r2SCAN meta-GGA predicts that MnCo2As [Fm-3m] has a bulk modulus B of 197 GPa.

AM05 gives diamond (C) a bulk modulus B of 452 GPa. Measurements on it find a bulk modulus of 443 GPa (diamond).

r2SCAN meta-GGA predicts that intermetallic Nb₅CrRu₄ [P4/mmm] has a bulk modulus B of 233 GPa.

r2SCAN meta-GGA gives intermetallic ScCo₆Zn₆ [Immm] a bulk modulus B of 133 GPa.